First-principles data

compound  symmetry  case  theory  remark  result
Y4Sn3  I-43d, cubic  -  DFT-r2SCAN  -  450 nm reflectance 40 %; 550 nm reflectance 46 %; 633 nm reflectance 48 %; 650 nm reflectance 48 %
LaZn3Ge2  C2/m, monoclinic  -  DFT-r2SCAN  -  mean Bader basin volume V_Bader of La 23.3 Å^3; mean Bader basin volume V_Bader of Zn 15.5 Å^3; mean Bader basin volume V_Bader of Ge 22.8 Å^3
SrNiCoF6  P-31c, trigonal  -  r2SCAN+U  -  bandgap pressure coefficient αP -10.3 meV/GPa; calculated band gap volume deformation potential 0.78 eV; calculated V(∂Eg^dir/∂V) 0.80 eV; volume scaling exponent of the magnetic moment -0.01; bulk modulus B 75.9 GPa
SbTeSe  C2/m  electrons  r2SCAN + SOC  The undoped crystal's own electrons and holes change the coefficient by 10 μV/K or more up to 10¹⁹ per cm³ at 300 K, up to 10²⁰ at 600 K and up to 10²⁰ at 900 K, and the second set's often at heavier doping and lower temperature too. Those values, of which some even have their sign reversed, hang on the overlap, and on giving electrons and holes the same relaxation time. r2SCAN can close a real gap. HSE06 gives these bands a gap of 0.21 eV  (PF/τ)_max (300 K) 12 ×10¹⁰ W/(m K² s); (PF/τ)_max (600 K) 35 ×10¹⁰ W/(m K² s); (PF/τ)_max (900 K) 57 ×10¹⁰ W/(m K² s)
Sc5SbSe5  C2/m, monoclinic  -  DFT-HSE06  doubtful: it includes the strain energy of another functional's geometry  ΔEf -1.7 eV/atom
NbGe2(10-10) on a body-centered cubic W(110) substrate  -  -  r2SCAN+rVV10  -  work of separation W_sep 4.14 J m-2; shortest nearest-neighbour distance across the interface 2.48 Å; contact potential difference V_CPD -1.16 eV
AgNiO2  C2/c  (001) surface, 9.9 Å film  DFT-HSE06  doubtful  surface electron affinity 4.7 eV
Cu2AuGaSe4  I-42m, tetragonal  -  DFT-r2SCAN  -  unscreened plasma energy of the conduction electrons 3.26 eV; energy of the lowest plasmon mode 1.91 eV; width of the transparent window on the high-energy side of the plasmon 0.49 eV; solar-weighted absorptance of an optically thick sample 55 %; T_vis of a 10 nm film 89 %; hyperbolic window width 0.00 eV
TbAs(100)/BaBr2(001)  -  -  r2SCAN+rVV10 with HSE06 band edges  this method failed a lab check: a barrier's change between two metals on one substrate; 4f levels left out  Schottky barrier Φn 2.03 eV; Schottky barrier Φp 3.16 eV
Zn2W3O8  R3m, rhombohedral  ISPIN = 1  DFT-r2SCAN  -  volume 11 Å³ per atom
chromium(III) oxychloride  Pmmn, orthorhombic  -  r2SCAN+U+rVV10 shifted to the HSE06 gap  -  refractive index in the long-wavelength limit 2.03; ion-clamped dielectric constant 4.13; refractive index at 589 nm 2.10; static electronic birefringence 0.099; 589 nm birefringence 0.106; Abbe number 22
FeAs2O4  P4_2/mbc, tetragonal  -  r2SCAN+U shifted to the HSE06 gap  -  refractive index in the long-wavelength limit 1.99; ion-clamped dielectric constant 3.94; refractive index at 589 nm 2.05; static electronic birefringence 0.094; 589 nm birefringence 0.099; Abbe number 20
Y5Pd4Au  P4/mmm, tetragonal  -  DFT-r2SCAN  -  calculated VBM–CBM gap 0.0 eV
KGaNpO5  C2/c  -  DFT-r2SCAN  -  E above hull 81 meV atom⁻¹; E_coh per atom 5.34 eV/atom; crystal density 5.69 g cm⁻³; spin-orbit-corrected formation energy per atom -2.598 eV/atom
BaWTeO5F2  P2_1/c, monoclinic  La(Ba) center  r2SCAN with HSE06 band edges  further charges may be stable  (+1/0) thermodynamic transition level above the valence band edge 3.26 eV; (+1/0) thermodynamic transition level below the conduction band edge 1.28 eV
IrCdTlH6  P312, trigonal  -  DFT-r2SCAN  -  electronic band gap at the r2SCAN level without SOC 1.76 eV
TiHTeI  R3m, rhombohedral  -  DFT-HSE06  -  calculated VBM–CBM gap 1.5 eV
LiCrV(PO4)2(OH)2  P1, triclinic  -  r2SCAN+U  -  hole band mass in a direction inclined at 2° to [100] 1.8 m_0; hole effective mass mh* at 11° from the b* axis 6.5 m_0
Dy3CuGeS7  P6_3, hexagonal  -  DFT-r2SCAN  -  vibrational frequency with the highest IR intensity 243 cm⁻¹; highest infrared intensity among the vibrational modes 1604 km/mol; IR intensity summed over all modes 4400 km/mol; frequency of the highest polar LO mode 438 cm⁻¹
Ag2HgSnTe2S2  C2, monoclinic  -  r2SCAN+rVV10 shifted to the HSE06 gap  -  refractive index for 589 nm light polarised parallel to the b-axis 3.01; principal refractive index at 589 nm (axis inclined 6° to c) 2.96; refractive index nearly perpendicular to (100) at a wavelength of 589 nm 3.75
half-Heusler TiPtGe  F-43m, cubic  (110) biaxial strain, ε = -3%  PBEsol+DMFT  -  largest screened d-shell local moment in the paramagnetic phase 0.015 μ_B; maximum equal-time d-shell moment 1.573 μ_B
AuCoF6  -  neutral F vacancy (site 2 of 3) in a sheet, 32-atom cell  DFT-HSE06  -  calculated largest spacing between adjacent energy levels near the Fermi level 2.108 eV; calculated electronic gap between occupied and empty levels 0.852 eV; M_tot per cell 15 μ_B; maximum site-projected spin moment 3.140 μ_B
ordered InAs0.8Sb0.2  R3m, rhombohedral  at 0.5 GPa  GFN1-xTB (tight binding)  without LO-TO splitting  highest optical phonon frequency at Γ 236 cm⁻¹
ordered Si1.5Ge0.5C  Cmc2_1, orthorhombic  [100] axis strained uniaxially by -0.5%  MACE-MPA-0 (machine-learned potential)  -  E_strain 0.189 meV atom⁻¹; uniaxial stress (tension positive) -0.855 GPa
YAlO3(001) on a GeSe(001) substrate  -  -  r2SCAN+rVV10  -  work of separation W_sep 0.69 J m-2; shortest nearest-neighbour distance across the interface 1.89 Å; interface dipole Δ -0.17 eV
HSbS2  C2/m, monoclinic  (010) biaxial strain, ε = +1.6%  mBJ  -  calculated VBM–CBM gap 1.8 eV
Ba2Y2O5  C2/m, monoclinic  hole-type charge carriers  r2SCAN + SOC  -  Seebeck coefficient α for a doping density of 1e+18/cm³ at 900 K 756 μV/K; Seebeck coefficient α for a doping density of 1e+19/cm³ at 900 K 558 μV/K; Seebeck coefficient α for a doping density of 1e+20/cm³ at 900 K 361 μV/K; Seebeck coefficient α for a doping density of 1e+21/cm³ at 900 K 172 μV/K
TaNb2Ru5  Pbam, orthorhombic  -  DFT-r2SCAN  -  Fermi-level density of states g(EF) in the presence of SOC 0.36 per eV per atom; E_coh (SOC) 6.68 eV/atom
LaCu3P2  C2/m, monoclinic  -  DFT-r2SCAN  -  optical dielectric constant (real part, 633 nm) 9.9; imaginary part of the dielectric function at 633 nm 17
LiCa2Ge3  Pnnm, orthorhombic  -  DFT-r2SCAN  -  unscreened plasma energy of the conduction electrons 2.64 eV; minimum unscreened plasma energy over polarizations 0.66 eV; energy of the lowest plasmon mode 13.85 eV; solar-weighted absorptance of an optically thick sample 58 %; T_vis of a 10 nm film 29 %; hyperbolic window width 0.78 eV
C10H16ClCuN4S2  C2/c  -  r2SCAN+rVV10  -  minimum H–C interatomic distance 1.08 Å; minimum N–C interatomic distance 1.35 Å; minimum C–S interatomic distance 1.70 Å; minimum Cu–S interatomic distance 2.19 Å; minimum Cu–Cl interatomic distance 2.25 Å
I4/mmm SrO2(001) on P4mm BaTiO3(100)  -  -  r2SCAN+rVV10 with HSE06 band edges  -  valence band lineup (SrO2 measured from BaTiO3) 0.708 eV; conduction band lineup (SrO2 measured from BaTiO3) 2.13 eV